| Formula | Space group | Functional | Result |
|---|---|---|---|
| gamma′-Ni3Al | Pm-3m | EAM (force field) | unit cell volume 48.47 Å³; number of formula units Z 1 |
| Mg2GaBiO6 | R3 | SevenNet-l3i5 (machine-learned potential) | cell volume (hexagonal axes, Z = 3) 343.6 Å³; volume per atom 11.45 Å³ |
| La2Bi4O9 | P-1 | r2SCAN meta-GGA | cell volume 529.8 Å³; number of atoms in the cell 30; volume per atom 17.66 Å³ |
| KHg2 | Imma | DFT (PBEsol) | unit cell volume (12 atoms) 359.9 Å³; volume per atom 29.99 Å³ |
| Zr2Ag | I4/mmm | OFR2 | conventional cell volume (Z = 2) 125.6 Å³; volume per atom 20.94 Å³ |
| CdPbN2 | I-42d | CAM-B3LYP | volume of the unit cell (16 atoms) 267.3 Å³ |
| LaLuCu2O2Se2 | P4mm | PBEsol+U | unit-cell volume (8 atoms) 133.3 Å³; volume per atom 16.66 Å³ |
| KPbAs | P63/mmc | PET-OMAD-S (machine-learned potential) | unit cell volume 209.2 Å³; number of atoms in the cell 6; volume per atom 34.86 Å³ |